DFT results

Within PET-OMat-S (machine-learned potential), tetragonal Co2CsSe2 (space group No. 139) is found to have a volume of the conventional unit cell of 225.1 Å³, a number of atoms in the cell of 10 and a volume per atom of 22.51 Å³.
Pb5SnTe6 (space group C2/m) was studied in r²SCAN, where its cell volume (Z = 2) equals 827.9 Å³ and its volume per atom equals 34.50 Å³.
CrB-type NiZr was studied in BLYP, where its unit cell volume (8 atoms) equals 139.5 Å³.
Within r²SCAN, orthorhombic NiSr2As3 (space group No. 69) is found to have a conventional cell volume of 1147 Å³ and a number of formula units Z of 8.
monoclinic Sc2I3 (space group No. 12) was studied in r²SCAN+rVV10, where its unit-cell volume equals 685.6 Å³, its number of atoms in the cell equals 20 and its volume per atom equals 34.28 Å³.
tetragonal Al4Ir5Sc (space group No. 123) was studied in r²SCAN, where its cell volume equals 140.8 Å³, its number of formula units Z equals 1 and its volume per atom equals 14.08 Å³.
Within SevenNet-l3i5 (machine-learned potential), monoclinic Co3PdGe2Si2 (space group No. 6) (remark: doubtful: it relaxed to a cell whose proportions differ from the given one's by over 8%) is found to have a unit-cell volume of 106.8 Å³ and a number of atoms in the cell of 8.
Within r²SCAN+rVV10, rhombohedral tin(II) sulfide (space group No. 146) is found to have a conventional cell volume (hexagonal axes, 24 atoms) of 634.3 Å³ and a volume per atom of 26.43 Å³.
Li2InGaSe4 (space group I-4) was studied in PET-OMat-S+D3(BJ) (machine-learned potential), where its unit cell volume (16 atoms) equals 386.8 Å³ and its volume per atom equals 24.17 Å³.
Within r²SCAN, trigonal Co3MnSi6 (space group No. 164) is found to have a volume of the conventional unit cell of 116.4 Å³ and a number of atoms in the cell of 10.
Within r²SCAN, Cu2Ge (space group Pnma) is found to have a unit cell volume of 158.6 Å³, a number of formula units Z of 4 and a volume per atom of 13.22 Å³.
orthorhombic ThPbSe (space group No. 63) was studied in r²SCAN, where its volume of the conventional unit cell equals 341.6 Å³, its number of formula units Z equals 4 and its volume per atom equals 28.47 Å³.
orthorhombic HfCuKSe3 (space group No. 63) was studied in r²SCAN, where its unit cell volume (Z = 4) equals 577.0 Å³ and its volume per atom equals 24.04 Å³.
Within r²SCAN, monoclinic ZnMgSSe (space group No. 8) is found to have a volume of the unit cell of 544.8 Å³ and a number of formula units Z of 6.
tetragonal HfCdCu2Te4 (space group No. 121) was studied in HSEsol, where its unit-cell volume (16 atoms) equals 470.9 Å³.
Within MACE-MPA-0 (machine-learned potential), cubic GaPd3 (space group No. 221) is found to have a unit cell volume (Z = 1) of 61.34 Å³.
orthorhombic Cu2AgRbI4 (space group No. 23) was studied in r²SCAN+rVV10, where its unit cell volume equals 557.6 Å³ and its number of atoms in the cell equals 16.
Within PBEsol, Ni6TlAlN2 (space group P4/mmm) is found to have a unit cell volume (10 atoms) of 108.8 Å³.
monoclinic Ag2GeS3 (space group No. 14) was studied in r²SCAN+rVV10, where its volume of the conventional unit cell (24 atoms) equals 538.6 Å³.
cubic GaAuLaCa (space group No. 216) was studied in HSEsol, where its unit cell volume (Z = 4) equals 400.5 Å³.
cubic Ta3Te (space group No. 223) was studied in r²SCAN, where its unit cell volume (8 atoms) equals 146.5 Å³.
NaLiPd (space group Pnma) was studied in r²SCAN, where its volume of the conventional unit cell equals 221.2 Å³ and its number of atoms in the cell equals 12.
cubic PdCaF6 (space group No. 225) was studied in PBEsol, where its unit cell volume equals 564.0 Å³ and its number of formula units Z equals 4.
monoclinic TiSe2O6 (space group No. 14) was studied in SevenNet-0 (machine-learned potential), where its volume of the unit cell (Z = 2) equals 273.6 Å³.